Simulation summary

Ca2GeB2O7 in P-421m, #113 | r2SCAN meta-GGA | k²_max (thickness-shear mode) 0.0 % | maximum clamped-film piezoelectric constant e31,f 0.06 C/m2 | highest piezoelectric harvester figure of merit 0.04 GPa